First-principles data

Bi2WO6 [Pca21]; HSEsol; calculated band-gap energy: 3.25 eV
orthorhombic GaAl$_4$PAs$_4$ [Imm2], at 3 GPa; r2SCAN+D3(BJ)-ATM+SOC; calculated band-gap energy: 1.65 eV